DFT results

Pu$_{3}$Al in Pm-3m was studied in r2SCAN meta-GGA, where its L* (CIELAB colour) equals 81, its CIELAB red-green coordinate a* equals 1, its colour coordinate b* equals -1 and its CIELAB chroma C* equals 1.

Within r2SCAN meta-GGA, Eu$_{2}$Sn$_{3}$O$_{8}$ in C2/m is found to have a cell volume per atom of 14.8 A^3/atom.

Y5Bi4P in I4/m was studied in r2SCAN+rVV10, where its occupation n_4d per Y atom equals 1.9, its occupation n_6s per Bi atom equals 1.6, its occupied Bi 6s band centre relative to E$_{F}$ equals -10.80 eV, its occupation n_6p per Bi atom equals 3.9, its occupied Bi 6p band centre relative to E$_{F}$ equals -2.25 eV and its occupation n_3p per P atom equals 4.1.

A neutral Te vacancy in HgZn3Te4 in I-42m (Te-rich) was studied in r2SCAN+rVV10, where its formation enthalpy equals 2.22 eV.

calcite-type iron borate was studied in revTPSS, where its enthalpy of formation equals -1.79 eV atom⁻¹.

Within r2SCAN meta-GGA, CdTcO$_{4}$I in C2/m is found to have a shortest Tc–O bond length of 1.71 Å, a shortest Cd–O bond length of 2.34 Å and a shortest Cd–I bond length of 2.83 Å.

BaMgInGa$_{2}$ in I-4m2 was studied in r2SCAN meta-GGA, where its occupation n_5p per Ba atom equals 6.0, its occupied Ba 5p band centre relative to E$_{F}$ equals -13.64 eV, its occupation n_5s per In atom equals 1.1, its occupied In 5s band centre relative to E$_{F}$ equals -5.88 eV, its occupation n_5p per In atom equals 2.4 and its occupied In 5p band centre relative to E$_{F}$ equals -2.98 eV.

Within r2SCAN meta-GGA, famatinite-type Cu$_{3}$SbSe$_{4}$ is found to have an enthalpy of formation of -0.23 eV atom⁻¹. When Cu3SbSe4 (I-42m) is measured, the formation enthalpy is -178.6 kJ/mol (298 K, EMF).

CoPtNi$_{2}$Si$_{4}$ in I4mm (+2.4% equibiaxial strain in (001), other strain components zero) was studied in DFT (PBEsol), where its N(E) within ~0.2 eV of E$_{F}$ equals 0.397 states/eV per atom, its strain energy per atom equals 17.25 meV/atom and its average of the two in-plane principal stresses (tension taken as positive) equals 8.937 GPa.

AlGaN$_{2}$(0001) covered by TaB$_{2}$ was studied in r2SCAN with HSE06 band edges (remark: this method failed its lab check), where its n-SBH equals 2.49 eV and its p-SBH equals 1.69 eV.

Within r2SCAN meta-GGA, Y$_{5}$Pt$_{2}$Bi in I4/mcm is found to have a cell volume per atom of 26.2 A^3/atom.

Within BEEF-vdW, LuLiO$_{2}$ in P6$_{3}$/mmc is found to have a cell volume per atom of 14.7 A^3/atom.

Within r2SCAN+U, NaLiMnO$_{3}$ in C2/m is found to have an electric field gradient V$_{zz}$ at Na of -1.27 ×10²¹ V/m², an EFG asymmetry parameter η at the Na site of 0.38, a Na quadrupolar coupling magnitude of 3.19 MHz, a highest Na NQR frequency of 1.63 MHz, an electric field gradient V$_{zz}$ at Mn of -1.30 ×10²¹ V/m² and an EFG asymmetry parameter η at the Mn site of 0.98.

Within r2SCAN+U, CaCrP$_{2}$O$_{7}$ in P-1 is found to have a phonon free energy F$_{ph}$(50 K) of 90 meV/atom, a phonon free energy F$_{ph}$(100 K) of 89 meV/atom, a phonon free energy F$_{ph}$(200 K) of 81 meV/atom, a phonon free energy F$_{ph}$(298 K) of 67 meV/atom, a phonon free energy F$_{ph}$(600 K) of -8 meV/atom and a phonon free energy F$_{ph}$(1000 K) of -158 meV/atom.

Within HSE06 + spin-orbit coupling, hole carriers in Ba$_{3}$SrTa$_{2}$O$_{9}$ in P6$_{3}$/mmc is found to have a Seebeck coefficient α for a doping density of 1e+18/cm³ at 900 K of 781 uV/K, a Seebeck coefficient α for a doping density of 1e+19/cm³ at 900 K of 583 uV/K, a Seebeck coefficient α for a doping density of 1e+20/cm³ at 900 K of 385 uV/K and a Seebeck coefficient α for a doping density of 1e+21/cm³ at 900 K of 196 uV/K.

Within r2SCAN meta-GGA, Mg$_{4}$Au$_{5}$Ga in P4/mmm is found to have a calculated bandgap of 0.00 eV.

C vacancy in CH10AlFN2O6P2 in Cmcm (in equilibrium with the phases into which the crystal would decompose) was studied in r2SCAN+rVV10 with HSE06 band edges (remark: further charges may be stable), where its defect formation energy at the valence band maximum (q = +2) equals -0.86 eV, its defect formation energy at the valence band maximum (q = +1) equals 0.84 eV, its defect formation energy at the valence band maximum (q = 0) equals 2.16 eV, its defect formation energy at the valence band maximum (q = -1) equals 8.07 eV and its defect formation energy at the valence band maximum (q = -2) equals 13.94 eV.

TiN(001) on TaN(11−20) (ε-TaN structure) was studied in r2SCAN+rVV10, where its interface separation energy equals 1.43 J/m2, its effective work of adhesion min(W$_{sep}$, 2γ_metal) equals 1.43 J/m2, its contact angle equals 101 ° and its film–substrate separation equals 2.24 Å.

Within r2SCAN meta-GGA, Y$_{2}$ScAlO$_{6}$ in P2$_{1}$/c is found to have an elastic stiffness C46 of 9.1 GPa.

Within r2SCAN with HSE06 band edges, a selenium-on-arsenic substitution in IrSbAs in P2$_{1}$/c (in the growth limit that most favours this defect) (remark: further charges may be stable) is found to have a formation energy (E$_{F}$ = E$_{g}$/2) of 0.45 eV.

LaFeRhGe$_{2}$ in I-4m2 was studied in r2SCAN meta-GGA, where its occupation n_5d per La atom equals 2.2, its occupied La 5d band centre relative to E$_{F}$ equals -2.74 eV, its occupation n_4f per La atom equals 0.2, its occupied La 4f band centre relative to E$_{F}$ equals -2.00 eV, its occupation n_3d per Fe atom equals 6.6 and its occupied Fe 3d band centre relative to E$_{F}$ equals -3.04 eV.

CsRb$_{2}$OsO$_{4}$ in I-4m2 was studied in r2SCAN meta-GGA, where its ΔE$_{hull}$ equals 6 meV/atom, its cohesion energy equals 4.20 eV atom⁻¹, its mass density equals 5.46 g/cm^3 and its formation enthalpy with spin-orbit coupling equals -1.496 eV atom⁻¹.

Within HSE06 + spin-orbit coupling, electrons as charge carriers in lead dioxide in Pnma is found to have a Seebeck coefficient α for a doping density of 1e+18/cm³ at 300 K of -223 uV/K, a Seebeck coefficient α for a doping density of 1e+19/cm³ at 300 K of -82 uV/K and a Seebeck coefficient α for a doping density of 1e+20/cm³ at 300 K of -22 uV/K.

La$_{5}$RuIr$_{2}$ in Cm was studied in r2SCAN meta-GGA, where its density of states at the Fermi level equals 0.50 per eV per atom.